## orthorhombic InAl₃P₄ in Amm2, orthorhombic
PET-MAD-S 1.6+D3(BJ) (machine-learned potential) results
volume of the conventional unit cell: 343.0 Å³
number of formula units Z: 2

## tetragonal Zr₂Au₂AlGa in P-4m2, tetragonal
DFT (r2SCAN) results
volume of the conventional unit cell: 123.8 Å³
number of formula units Z: 1

## Sn2GeSi in P3m1
DFT (r2SCAN) results
volume of the conventional unit cell: 223.9 Å³
number of formula units Z: 2

## SmCuGe in Cmcm
DFT-PBEsol results
volume of the conventional unit cell: 240.5 Å³
number of atoms in the cell: 12

## orthorhombic Ba₂PbO₄ (barium orthoplumbate) in Pbam, orthorhombic
RPBE results
volume of the conventional unit cell (14 atoms): 272.4 Å³

## orthorhombic K₂SrCdP₂ in Pmc2₁, orthorhombic
r2SCAN+rVV10 results
volume of the conventional unit cell: 318.0 Å³
number of formula units Z: 2

## hexagonal MgZn₅ in P-6m2, hexagonal
DFT (r2SCAN) results
volume of the conventional unit cell (6 atoms): 91.92 Å³

## TaNbSe in P4/nmm
optB86b-vdW results
volume of the conventional unit cell (6 atoms): 112.4 Å³

## orthorhombic SrCaNH in Imma, orthorhombic
DFT-PBEsol results
volume of the conventional unit cell (Z = 8): 556.3 Å³

## L12 TaIr₃
DFT (LDA) results
volume of the conventional unit cell (4 atoms): 57.32 Å³
volume per atom: 14.33 Å³

## V12NiGa3 in Pmmm
DFT (r2SCAN) results
volume of the conventional unit cell (Z = 1): 212.6 Å³
volume per atom: 13.29 Å³

## Ba2TiSnO6 in Fm-3m
vdW-DF2 results
volume of the conventional unit cell (Z = 4): 590.5 Å³
volume per atom: 14.76 Å³

## tetragonal Pd₅PtCu₂ in P4/nmm, tetragonal
DFT (r2SCAN) results
volume of the conventional unit cell: 227.4 Å³
number of atoms in the cell: 16

## tetragonal ordered Sn₀.₂₅Si₀.₇₅ in P-4m2, tetragonal
DFT (LDA) results
volume of the conventional unit cell: 91.01 Å³
number of atoms in the cell: 4

## cubic DyRuGa₃ in Pm-3m, cubic
DFT (r2SCAN) results
volume of the conventional unit cell (15 atoms): 258.9 Å³
volume per atom: 17.26 Å³

## D019 trititanium aluminide
DFT (r2SCAN) results
volume of the conventional unit cell (8 atoms): 132.5 Å³
volume per atom: 16.56 Å³